Simulation summary

With r2SCAN+rVV10 with HSE06 band edges, we obtain for interstitial P in Sr$_3$ScP$_3$ [P2$_1$/c] (in the growth that favours it most) (remark: further charges may be stable) a formation energy at the VBM for charge state +5 of 0.71 eV, a formation energy at the VBM for charge state +4 of 0.36 eV, a formation energy at the VBM for charge state +3 of 0.42 eV, a formation energy at the VBM for charge state +2 of 0.84 eV, a formation energy at the VBM for charge state +1 of 1.23 eV and a formation energy at the VBM for charge state -1 of 3.03 eV.